Crystal; Space group; Method; Field gradient Vzz (Si) [×10²¹ V/m²]; Field gradient's asymmetry (Si)
Ca3PdIn3Si2; P-62m; DFT (r2SCAN); -5.24; 0.00